Simulation summary

Ag2CuSnTe4 (space group I-42m); r2SCAN+rVV10; convex hull distance ΔE<sub>hull</sub>: 33 meV per atom; crystal binding energy relative to isolated atoms: 3.10 eV/atom; total density of states (TDOS) at E<sub>F</sub>: 0.48 per eV per atom; γ<sub>band</sub>: 9.12 mJ/(mol K²); mass density: 6.22 g/cm3; formation enthalpy with spin-orbit coupling: -0.106 eV/atom
Hf<sub>2</sub>Ti<sub>3</sub>Si<sub>4</sub> (space group P2<sub>1</sub>/c); r²SCAN; convex hull distance ΔE<sub>hull</sub>: 0.0 meV per atom; crystal binding energy relative to isolated atoms: 5.96 eV/atom; total density of states (TDOS) at E<sub>F</sub>: 0.53 per eV per atom; γ<sub>band</sub>: 11.25 mJ/(mol K²); mass density: 7.11 g/cm3; formation enthalpy with spin-orbit coupling: -0.911 eV/atom
ScAgGa6 (space group Cmmm); r²SCAN; convex hull distance ΔE<sub>hull</sub>: 127 meV per atom; crystal binding energy relative to isolated atoms: 3.12 eV/atom; total density of states (TDOS) at E<sub>F</sub>: 0.38 per eV per atom; γ<sub>band</sub>: 7.12 mJ/(mol K²); mass density: 6.66 g/cm3
Ba4CuGa3 (space group Pmm2); r²SCAN; convex hull distance ΔE<sub>hull</sub>: 42 meV per atom; crystal binding energy relative to isolated atoms: 2.91 eV/atom; total density of states (TDOS) at E<sub>F</sub>: 0.91 per eV per atom; γ<sub>band</sub>: 17.12 mJ/(mol K²); mass density: 5.07 g/cm3
Sc5Se6 (space group C2/m); r²SCAN; convex hull distance ΔE<sub>hull</sub>: 0.0 meV per atom; crystal binding energy relative to isolated atoms: 5.15 eV/atom; total density of states (TDOS) at E<sub>F</sub>: 0.48 per eV per atom; γ<sub>band</sub>: 12.5 mJ/(mol K²); mass density: 4.84 g/cm3
WRh<sub>4</sub>Pt<sub>4</sub> (space group P1); r²SCAN; convex hull distance ΔE<sub>hull</sub>: 39 meV per atom; crystal binding energy relative to isolated atoms: 6.00 eV/atom; total density of states (TDOS) at E<sub>F</sub>: 1.02 per eV per atom; γ<sub>band</sub>: 21.69 mJ/(mol K²); mass density: 17.42 g/cm3; formation enthalpy with spin-orbit coupling: -0.169 eV/atom
Ti<sub>3</sub>Fe<sub>2</sub>Ga<sub>3</sub> (space group P-62m); r²SCAN; convex hull distance ΔE<sub>hull</sub>: 88 meV per atom; crystal binding energy relative to isolated atoms: 4.31 eV/atom; total density of states (TDOS) at E<sub>F</sub>: 0.60 per eV per atom; γ<sub>band</sub>: 11.28 mJ/(mol K²); mass density: 6.58 g/cm3
La<sub>5</sub>Ga<sub>3</sub> (space group I4/mcm); r²SCAN; convex hull distance ΔE<sub>hull</sub>: 17 meV per atom; crystal binding energy relative to isolated atoms: 4.06 eV/atom; total density of states (TDOS) at E<sub>F</sub>: 0.91 per eV per atom; γ<sub>band</sub>: 17.12 mJ/(mol K²); mass density: 6.27 g/cm3